1. Si$_{2}$GeO$_{6}$ (space group Ima2): r2SCAN cell volume (36 atoms) 483.0 Å³, volume per atom 13.42 Å³
2. ZrNb3Co (space group R3m): PBEsol unit cell volume (hexagonal axes) 248.1 Å³, number of formula units Z 3, volume per atom 16.54 Å³